Simulation summary

Compound, Space group, Functional, Result
CuAu-type NiPt, -, GGA-PBE, unit cell volume 26.78 Å³; number of formula units Z 1
trigonal As2 Mg1 O6, P-31m, LDA, unit cell volume 87.25 Å³; number of atoms in the cell 9; volume per atom 9.694 Å³
Li2B4O7, I41cd, BEEF-vdW, unit cell volume (Z = 8) 995.3 Å³
tetragonal KMgYN2 (potassium magnesium yttrium nitride), P-4m2, MACE-MPA-0 (machine-learned potential), unit cell volume (5 atoms) 105.4 Å³
cubic SrCaTi2O6 (strontium calcium titanium oxide), Fm-3m, LDA, unit cell volume 450.7 Å³; number of formula units Z 4
LiNi4As2, P42/mnm, r²SCAN, unit cell volume 182.3 Å³; number of atoms in the cell 14
triclinic C20H18F2N2O4, P-1, PET-OMat-S+D3(BJ) (machine-learned potential), unit cell volume (Z = 2) 821.6 Å³; volume per atom 8.931 Å³
rhombohedral Pb2HfZrO6 (lead hafnium zirconium oxide), R3m, SevenNet-0 (machine-learned potential), unit cell volume (hexagonal axes) 448.7 Å³; number of formula units Z 3
tetragonal TaTe4 (tantalum telluride), P4/mcc, PET-OMAD-S (machine-learned potential), unit cell volume 288.3 Å³; number of atoms in the cell 10
hexagonal Y2O2S, -, HSE, unit cell volume (Z = 1) 81.60 Å³
monoclinic TaW2MoSi8 (tantalum tungsten molybdenum silicide), P2/m, GGA-PBE, unit cell volume 166.9 Å³; number of atoms in the cell 12; volume per atom 13.91 Å³
rhombohedral NaTiO2 (sodium titanium oxide), R-3m, SevenNet-l3i5 (machine-learned potential), "unit cell volume (hexagonal axes, Z = 3) 158.7 Å³"
orthorhombic RuTaO5 (ruthenium tantalum oxide), Pbam, r²SCAN, unit cell volume (28 atoms) 336.8 Å³; volume per atom 12.03 Å³
Ba8HfTi7O24, I4mm, r²SCAN, unit cell volume 1051 Å³; number of formula units Z 2; volume per atom 13.14 Å³
hexagonal ScPdIn intermetallic, P-62m, GGA-PBE, unit cell volume (Z = 3) 177.9 Å³; volume per atom 19.77 Å³
tetragonal Ge1 Sb1 Te2 Zr2, P-4m2, r2SCAN+D3(BJ), unit cell volume 138.2 Å³; number of formula units Z 1
monoclinic Ra2CeTaO6 (radium cerium tantalum oxide), C2/m, r2SCAN+U, unit cell volume 330.8 Å³; number of atoms in the cell 20
cubic ZrTiMoPd intermetallic, F-43m, MS-PBEl, unit cell volume (16 atoms) 270.1 Å³
Pt6LiPd3, Pm, PET-OMat-S (machine-learned potential), unit cell volume 151.6 Å³; number of formula units Z 1
scheelite-type SrWO4, -, LAK, unit cell volume (Z = 4) 358.3 Å³
trigonal RbZr2S3 (rubidium zirconium sulfide), P-3m1, r²SCAN, unit cell volume 131.5 Å³; number of formula units Z 1
orthorhombic Li2 O7 Se2, Pnma, r²SCAN, unit cell volume (44 atoms) 590.0 Å³
rhombohedral Be4 Hg3 S6 Se1, R3m, GGA-PBEsol, "unit cell volume (hexagonal axes, Z = 3) 795.9 Å³"
cubic Mo3Pt2N (molybdenum platinum nitride), P4132, r²SCAN, unit cell volume (24 atoms) 321.6 Å³
elpasolite Cs2LiYBr6, -, SCAN+rVV10, unit cell volume (40 atoms) 1314 Å³; volume per atom 32.86 Å³
Co2PdPt, P4/mmm, MACE-MPA-0 (machine-learned potential), unit cell volume (4 atoms) 53.85 Å³; volume per atom 13.46 Å³
tetragonal CsFe2P4 (cesium iron phosphide), I4/mmm, r²SCAN, unit cell volume (Z = 2) 267.1 Å³
tetragonal CrAmO4 (chromium americium oxide), I41/amd, r2SCAN+U, unit cell volume (Z = 4) 335.3 Å³
monoclinic In6Al3GaP10 (indium aluminum gallium phosphide), Pm, SevenNet-l3i5 (machine-learned potential), unit cell volume 482.0 Å³; number of formula units Z 1; volume per atom 24.10 Å³
hexagonal Mo3Ir intermetallic, P-6m2, RPBE, unit cell volume (Z = 1) 63.08 Å³; volume per atom 15.77 Å³
rhombohedral LaNiPdGa intermetallic, R3m, r²SCAN, unit cell volume (hexagonal axes) 234.2 Å³; number of atoms in the cell 12
tetragonal Bi2 O2 Te1, I4/mmm, GGA-PBEsol, unit cell volume (10 atoms) 198.1 Å³